DFT results

PScTa (#62) was studied in r2SCAN, where its rms displacement at 298 K (Sc, a) equals 0.065 Å, its rms displacement at 298 K (Sc, b) equals 0.063 Å, its rms displacement at 298 K (Sc, c) equals 0.067 Å, its rms displacement at 298 K (Ta, a) equals 0.052 Å, its rms displacement at 298 K (Ta, b) equals 0.054 Å and its rms displacement at 298 K (Ta, c) equals 0.049 Å.

Within r2SCAN+U, Ba₄Mn₃O₁₂Sc (#166) is found to have a rms displacement at 298 K (Ba, c) of 0.091 Å, a rms displacement at 298 K (Ba, perpendicular to c) of 0.079 Å, a rms displacement at 298 K (Mn, c) of 0.064 Å, a rms displacement at 298 K (Mn, perpendicular to c) of 0.063 Å, a rms displacement at 298 K (Sc, c) of 0.066 Å and a rms displacement at 298 K (Sc, perpendicular to c) of 0.073 Å.

MgB2C2 (Cmce) was studied in r2SCAN, where its rms displacement at 298 K (C, a) equals 0.052 Å, its rms displacement at 298 K (C, b) equals 0.052 Å and its rms displacement at 298 K (C, c) equals 0.084 Å.

Within r2SCAN, CuS₇SnY₃ (#173) is found to have a rms displacement at 298 K (S, c) of 0.103 Å and a rms displacement at 298 K (S, perpendicular to c) of 0.094 Å.